{"compound": "ordered Sn0.6Si0.3Ge0.1", "space_group": "R3m, no. 160", "system": "uniaxially strained by +1% along [11-20], zero transverse strain", "method": "DFT (r2SCAN)", "softest optical mode frequency at q = 0 (negative if unstable) [cm^-1]": 32.43}
{"compound": "Na2CdSiSeTe3", "space_group": "Cm, no. 8", "method": "DFT (r2SCAN)", "softest optical mode frequency at q = 0 (negative if unstable) [cm^-1]": 45.34}
{"compound": "TiTaMo2", "space_group": "F-43m, no. 216", "method": "hybrid DFT (HSE06)", "softest optical mode frequency at q = 0 (negative if unstable) [cm^-1]": 156.3}
{"compound": "rocksalt CdSe", "system": "ε_biax = +1.2% in the (110) plane", "method": "hybrid DFT (HSE06)", "softest optical mode frequency at q = 0 (negative if unstable) [cm^-1]": 59.98}
{"compound": "PbMoF6", "space_group": "R-3m, no. 166", "system": "cell parameters taken from BaMoF6", "method": "DFT (PBEsol)", "softest optical mode frequency at q = 0 (negative if unstable) [cm^-1]": 62.11}
{"compound": "HfAuLi2", "space_group": "F-43m, no. 216", "method": "DFT (r2SCAN)", "softest optical mode frequency at q = 0 (negative if unstable) [cm^-1]": 120.3}
{"compound": "ZrGe2", "space_group": "Cmcm, no. 63", "method": "hybrid DFT (HSE06)", "softest optical mode frequency at q = 0 (negative if unstable) [cm^-1]": 103.4}
{"compound": "Ba4CoCuO6", "space_group": "C2/m, no. 12", "method": "DFT (PBEsol)", "softest optical mode frequency at q = 0 (negative if unstable) [cm^-1]": 58.85}
{"compound": "Y2Co2RhSn", "space_group": "C2/m, no. 12", "method": "PET-OMat-S (machine-learned potential)", "softest optical mode frequency at q = 0 (negative if unstable) [cm^-1]": 35.87}
{"compound": "InGeSb2", "space_group": "R-3m, no. 166", "method": "AM05", "softest optical mode frequency at q = 0 (negative if unstable) [cm^-1]": 91.01}
{"compound": "AuBiOS", "space_group": "Cmme, no. 67", "method": "DFT (LDA)", "softest optical mode frequency at q = 0 (negative if unstable) [cm^-1]": 27.38}
{"compound": "La2CdSi", "space_group": "Fm-3m, no. 225", "method": "BLYP", "softest optical mode frequency at q = 0 (negative if unstable) [cm^-1]": 108.4}
{"compound": "LaSc2F3At6", "space_group": "Cm, no. 8", "system": "cell parameters taken from LaY2F3At6", "method": "HSE06+D3(BJ)", "softest optical mode frequency at q = 0 (negative if unstable) [cm^-1]": -95.33}
{"compound": "InGaS3", "space_group": "Cmc21, no. 36", "system": "ε_biax = +1.5% in the (010) plane", "method": "PET-OMat-S+D3(BJ) (machine-learned potential)", "softest optical mode frequency at q = 0 (negative if unstable) [cm^-1]": 40.12}
{"compound": "BaLaGa2Ge2", "space_group": "P-3m1, no. 164", "method": "DFT (PBEsol)", "softest optical mode frequency at q = 0 (negative if unstable) [cm^-1]": 84.91, "e-ph resistivity at 300 K (I ∥ ab) [μΩ cm]": 64.13, "ρ_ph(300 K) along c [μΩ cm]": 109.2, "EPC constant λ": 0.710, "electron mean free path λ (300 K) [nm]": 3.193}
{"compound": "Rh4AuMg3", "space_group": "P4/mmm", "method": "PET-OMat-S (machine-learned potential)", "softest optical mode frequency at q = 0 (negative if unstable) [cm^-1]": 37.08}
{"compound": "BaCaGeBi", "space_group": "Pmmm, no. 47", "system": "cell parameters taken from BaCaSnBi", "method": "DFT (PBEsol)", "softest optical mode frequency at q = 0 (negative if unstable) [cm^-1]": 29.77}
{"compound": "ScPdGa", "space_group": "P-6m2, no. 187", "method": "HSE12", "softest optical mode frequency at q = 0 (negative if unstable) [cm^-1]": 106.5}
{"compound": "V2Fe", "space_group": "C2/c, no. 15", "system": "cell parameters taken from Mn2Fe", "method": "DFT (PBEsol)", "softest optical mode frequency at q = 0 (negative if unstable) [cm^-1]": -143.2}
{"compound": "Rb2BaCd2O4", "space_group": "C2/m, no. 12", "method": "DFT (r2SCAN)", "softest optical mode frequency at q = 0 (negative if unstable) [cm^-1]": 57.64}
{"compound": "ordered Li0.5Na0.5NbO3", "space_group": "Pmm2, no. 25", "method": "DFT (r2SCAN)", "softest optical mode frequency at q = 0 (negative if unstable) [cm^-1]": 81.97, "mean high-frequency relative permittivity": 4.474, "isotropically averaged refractive index n(λ → ∞)": 2.115}
{"compound": "ScRu2P2", "space_group": "I4/mmm, no. 139", "method": "DFT (r2SCAN)", "softest optical mode frequency at q = 0 (negative if unstable) [cm^-1]": 102.2}
{"compound": "Ti4O", "space_group": "Pm-3m, no. 221", "system": "cell parameters taken from Zr4O", "method": "DFT (r2SCAN)", "softest optical mode frequency at q = 0 (negative if unstable) [cm^-1]": 20.40}
{"compound": "Ga4PAsSb2", "space_group": "Pmm2", "method": "DFT (LDA)", "softest optical mode frequency at q = 0 (negative if unstable) [cm^-1]": 53.62}